Computed values

MgMoN2 (P63mc) by DFT (PBEsol) => conventional cell volume (8 atoms) 85.66 Å³
FeMnNa2O3 (No. 19) by PBE+U => unit cell volume (Z = 4) 390.9 Å³, volume per atom 13.96 Å³
Al7GaP8 (No. 156) by DFT (PBEsol) => cell volume V (16 atoms) 326.8 Å³
AlW (No. 65) by MACE-MPA-0 (machine-learned potential) => unit cell volume 61.29 Å³, number of atoms in the cell 4
AlBaFGe (No. 129) by r2SCAN+rVV10 => volume of the conventional unit cell 174.1 Å³, number of atoms in the cell 8
Sr4ZnCd (Cmmm) by r2SCAN+SOC => cell volume (12 atoms) 468.5 Å³
CdS2Zn (No. 123) by PET-MAD-S 1.6 (machine-learned potential) => conventional cell volume 73.59 Å³, number of formula units Z 1
Mg3O4Zn (No. 139) by DFT (r2SCAN) => unit cell volume 150.4 Å³, number of formula units Z 2
half-Heusler ZrCoSb (F-43m) by r2SCAN+D3 => unit cell volume (12 atoms) 219.8 Å³, volume per atom 18.32 Å³
CrHf3N6Ta2 (No. 12) by PET-OMat-S (machine-learned potential) => unit cell volume 267.8 Å³, number of atoms in the cell 24
La3SSc (No. 221) by DFT (PBEsol) => volume of the unit cell (5 atoms) 164.5 Å³
Ir2YZn3 (No. 191) by DFT (r2SCAN) => cell volume 303.8 Å³, number of formula units Z 3, volume per atom 16.88 Å³
GeO (No. 225) by DFT (PBE) => cell volume V 108.2 Å³, number of formula units Z 4
C4CuNd2Ni (No. 25) by DFT (r2SCAN) => volume of the unit cell 108.0 Å³, number of formula units Z 1
Hg2S2Se3Zn3 (No. 160) by Stillinger-Weber (force field) => volume of the conventional unit cell (hexagonal axes) 710.1 Å³, number of atoms in the cell 30
GeMgRb2Te4 (No. 121) by r2SCAN+rVV10 => conventional cell volume 553.9 Å³, number of formula units Z 2
Ag2SrTe2 (No. 139) by hybrid DFT (HSE06) => unit-cell volume (Z = 2) 279.7 Å³, volume per atom 27.97 Å³
CCo2O (No. 187) by PBEsol+U (remark: doubtful) => volume of the unit cell (4 atoms) 33.85 Å³
AgHf2In (No. 123) by PET-OMat-S (machine-learned potential) => cell volume V (Z = 1) 82.31 Å³
C16H16N2Se4 (No. 2) by r2SCAN+D3(BJ) => unit cell volume (38 atoms) 423.3 Å³, volume per atom 11.14 Å³
FeGeSc2Si (No. 12) by hybrid DFT (HSE06) => volume of the unit cell 326.9 Å³, number of formula units Z 4
As2Sr3 (No. 164) by DFT (PBEsol) => volume of the unit cell 157.9 Å³, number of formula units Z 1
LiCoC2O6 (R-3) by DFT (PBEsol) => volume of the conventional unit cell (hexagonal axes, 30 atoms) 254.5 Å³
GeSi (No. 166) by PET-MAD-S 1.6 (machine-learned potential) => unit cell volume (hexagonal axes) 256.6 Å³, number of atoms in the cell 12